DFT results

Boltzmann equation in r2SCAN, with Cr's mass set to 115 run on rhombohedral CrIn3O6 [R-3], temperature: 300, grain: 20, mass of: Cr, mass: 115.0 finished: r²SCAN BTE mode-averaged phonon linewidth normalized by frequency at room temperature with mass substitution on one element = 1.45 %, wave-like tunneling fraction of the lattice thermal conductivity at room temperature from the Boltzmann transport equation in r2SCAN with the mass of one element altered = 3.31 %, four-phonon scattering fraction for heat-carrying modes at room temperature from the Boltzmann transport equation with r2SCAN and an altered atomic mass for one element = 3.4 %, phonon MFP at 50% κL accumulation at room temperature from the r2SCAN BTE with the atomic mass of one element modified = 136.5 nm